compound; space group; system; method; remark; solution energy E_sol (elemental solute reference) [eV]
monoclinic Nb6C5; C2/m; dilute Cu solute; r2SCAN; "it replaces C; with a chemical potential of -1.19 eV for the replaced atom"; 2.05
ErCu4Al8; No. 139; dilute Sn solute; r2SCAN; "it replaces Al; with a chemical potential of -0.06 eV for the replaced atom"; 1.22
chromium heminitride; No. 162; dilute O incorporated on the N sublattice (ON); r2SCAN; with a chemical potential of -1.72 eV for the replaced atom; -2.79
SrRh2Ga2; No. 70; dilute Mn solute; r2SCAN; "it replaces Ga; with a chemical potential of -1.39 eV for the replaced atom"; 0.37
Ti4GeSi3; No. 11; dilute B incorporated on the Si sublattice (BSi); r2SCAN; with a chemical potential of -0.27 eV for the replaced atom; 0.28
AuCu3-type YTl3; No. 221; dilute Cu solute; r2SCAN; "it replaces Tl; with a chemical potential of -0.07 eV for the replaced atom"; 0.74